Simulation summary

Calculations on Rh6IrAl (P4/mmm) with DFT (r2SCAN) yield a density of states at the Fermi energy including spin-orbit interaction of 0.80 per eV per atom and a cohesive energy Ec including the spin-orbit interaction of 5.47 eV per atom.

With DFT (PBEsol), we obtain for the (10-10) face of Ni2SbSc (P63/mmc) (7.2 Å film) a density of states N(E) averaged over approximately EF ± 0.2 eV of 0.683 states/eV per atom.

Calculations on a slab cut parallel to the (001) plane of Cu2Y3Zn4 (about 8 Å thick (on the ordered crystal's own axes), with Lu for the outermost Y) with DFT (PBEsol) yield an electron work function of 3.7 eV.

With hybrid DFT (HSE06), we obtain for the (20-1) surface of In2Te5 (C2/m) (ending in Te over Te and In, from the bulk band edges) a surface ionisation energy of 5.2 eV.

With hybrid DFT (HSE06), we obtain for a lead-on-antimony substitution in S3SbSc4 (P63/mmc) (1 in 6) a density of states N(E) averaged over approximately EF ± 0.4 eV of 0.429 states/eV per atom.

With DFT (r2SCAN), we obtain for Ra2BiTaO6 (R-3) a mn* parallel to the (001) plane of 0.76 m_e and an effective electron mass in the c direction of 0.79 m_e.

Calculations on AsLaP4 (P21/m) (at 600 K) with DFT (r2SCAN) yield a median mean free path of heat carriers of 25 nm, a median speed of heat-carrying phonons of 2.5 km/s and a τ_median of heat-conducting phonons of 8.2 ps.

With r2SCAN+rVV10, we obtain for R-3c AlF3(10-11) on P63/mmc MoSe2(0001) a work of separation (WoS) of 0.16 J m⁻², a shortest film–substrate distance of 3.05 Å and an interface dipole barrier of 0.21 eV.

Calculations on C18H14N4OS (P21) with r2SCAN+rVV10 yield an energy above the ground-state hull of 243 meV/atom, a crystal binding energy relative to isolated atoms of 5.18 eV per atom and a theoretical density of 1.49 g cm⁻³.

Calculations on Bi2Cu2LaO4Se2 (I4/mmm) with r2SCAN+rVV10 yield a colour parameter L* of 57, an a* of -1, a b* (CIELAB color) of 2 and a CIELAB chroma C* of 3.

With hybrid DFT (HSE06), we obtain for aluminum interstitial migration in fluorite-type calcium fluoride (Fm-3m) (q=+1) an energy barrier for three-dimensional migration of 1.04 eV.

With r2SCAN+U, we obtain for LaCu2O3 (Cmmm) a calculated band-gap energy of 0.0 eV.

With DFT (r2SCAN), we obtain for ZrVP (P4/nmm) a density of electronic states at εF of 0.60 per eV per atom.

Calculations on ordered Cd0.125Zn0.875Se (F-43m) with DFT (r2SCAN) yield a highest thickness-shear piezoelectric coupling K² of 0.0 %, a maximum effective transverse piezoelectric coefficient e31,f of 0.03 C/m² and a highest figure of merit for piezoelectric energy harvesting of 0 GPa.

With DFT (r2SCAN), we obtain for FeGaIr2 (P4/mmm) a cell volume per atom of 14 Å³/atom.

Calculations on K-ended cubic perovskite-structured KMgF3(001) covered by Pt(001) with r2SCAN+rVV10 yield an interface spacing of 2.90 Å.

With r2SCAN+rVV10, we obtain for BiCu (Pmma) an area-normalized exfoliation energy of 29.8 meV/Å², a layer exfoliation energy (ΔE_exf) of 80 meV/atom, a single-layer electronic density of states at the Fermi energy of 0.28 per eV per atom, a Φ_monolayer of 3.91 eV and a layer thickness between outermost atomic planes of 4.94 Å.

With hybrid DFT (HSE06), we obtain for CaNi3 (R-3m) (remark: doubtful: the cells may be in different spin or electronic states, so their differences needn't come from the stated change) a formation enthalpy of 0.1 eV per atom.

Calculations on interstitial Fe in diamond cubic Si (Fd-3m) (in the growth that favours it most) with r2SCAN with HSE06 band edges yield a formation energy for EF in the middle of the band gap of 2.37 eV.

With DFT (r2SCAN), we obtain for a neutral O vacancy in La2Ag2O5 (C2/m) (site 4i at 0.41 0 0.62, O-rich) an E_f (unrelaxed) of 2.10 eV and a net moment change of 0.0 μB.

Calculations on calcium zirconium oxide (CaZrO3) (Cmcm) with DFT (r2SCAN) yield a minimum Zr–O interatomic distance of 2.09 Å and a minimum Ca–O interatomic distance of 2.29 Å.

With DFT (r2SCAN), we obtain for Ag6Ca5La (Cmmm) a reflection dip wavelength λ_dip of 670 nm and a R_min at the reflectivity dip of 42 %.

Calculations on Ag2Mo3O9 (P-3m1) with Meep, on r2SCAN yield a 365 nm extinction ratio as a wire-grid polarizer of 14.2 dB and an optical transmission through the wire-grid polarizer (WGP) at 365 nm of 72 %.

With r2SCAN+rVV10, we obtain for scheelite-structured LiYF4(112) covered by Mo(110) an interface spacing of 2.02 Å.

Calculations on Sn(SO4)2·2H2O (P21/c) with r2SCAN+rVV10 yield a √⟨u²⟩ per Cartesian component for Sn at 298 K of 0.095 Å, a √⟨u²⟩ per Cartesian component for H at 298 K of 0.171 Å, a √⟨u²⟩ per Cartesian component for S at 298 K of 0.102 Å and a √⟨u²⟩ per Cartesian component for O at 298 K of 0.130 Å.

Calculations on Ag2CaS4U (Cm) with r2SCAN shifted to the HSE06 gap yield a refractive index at 10° from [001] at a wavelength of 589 nm of 2.56, a refractive index n at 35° from [100] (λ = 589 nm) of 2.69 and a b-axis refractive index at 589 nm of 2.93.

With r2SCAN+rVV10 with HSE06 band edges, we obtain for cubic BAs(110) with a MAX-phase Ti2GaN(10-11) overlayer (remark: this method failed a lab check: a barrier's change between two metals on one substrate) a Schottky barrier Φn of 1.27 eV and a Schottky barrier Φp of 0.48 eV.

Calculations on a tellurium-on-bismuth substitution in BiNSr3 (Pm-3m) with r2SCAN+rVV10 with HSE06 band edges yield a donor level (0/1+) above Ev of 0.92 eV and a donor level (0/1+) below Ec of 0.01 eV.

Calculations on AuI4KO12 (C2) with DFT (r2SCAN) yield a shear elastic modulus of 14.7 GPa, an elastic modulus (E) of 35.9 GPa, a Poisson coefficient of 0.22, a theoretical density of 5.31 g cm⁻³, a bulk modulus −V(∂P/∂V) of 20.8 GPa and a universal elastic anisotropy index of 1.2.

Calculations on barium orthotitanate (Ba2TiO4) (I4/mmm) with DFT (r2SCAN) yield a formation enthalpy of -3.3 eV per atom. Measurements on Ba2TiO4 (monoclinic, P21/c) find a formation enthalpy of -3.3068 eV/atom (298 K).

Calculations on YPdHgGe2 (I-4m2) (on the lattice of YPdZnGe2) with BEEF-vdW yield a calculated band-gap energy of 0.0 eV.

Calculations on AgCa2CoN2 (Pmmm) with hybrid DFT (HSE06) yield a calculated Eg^dir of 1.05 eV.